Q: What does r2SCAN+rVV10 give for C26H27NO4 (space group P1, No. 1)?
A: The me* (12° from [001]) is 2.8 mₑ, the electron effective mass me* at 7° from a is 9.0 mₑ and the effective electron mass at 5° to the b* axis is 24 mₑ.